DFT results

crystal  space group  theory  result
CsUNbO6  P2_1/c  HSE06  theoretical energy band gap 4.27 eV
BAsSe4  I-4  r2SCAN+rVV10  average B Bader charge 0.85 e; average As Bader charge 0.57 e; average Se Bader charge -0.35 e